Calculated properties

1. monoclinic SnCoSc2Ge (space group C2/m, monoclinic): HSE06 cell volume V (20 atoms) 367.7 Å³
2. HfWAs2 (space group Pmc21): r2SCAN cell volume V 144.1 Å³, number of formula units Z 2
3. monoclinic MgCa3PSbI2 (space group Pm, monoclinic): r2SCAN cell volume V (Z = 1) 252.9 Å³, volume per atom 31.61 Å³
4. Ba10HgPtV6O24 (space group P3m1): r²SCAN+U cell volume V (Z = 1) 722.4 Å³
5. cubic RbCsTe (space group F-43m, cubic): r²SCAN+rVV10 cell volume V (12 atoms) 655.7 Å³
6. hexagonal TaCo6GeSi (space group P-6, hexagonal): PBEsol cell volume V 102.9 Å³, number of atoms in the cell 9
7. Y2Sb (space group P4/nmm): PET-MAD-S 1.6 (machine-learned potential) cell volume V (6 atoms) 171.0 Å³
8. Sr2HfTaO6 (space group P4/mmm): PBE cell volume V (10 atoms) 138.0 Å³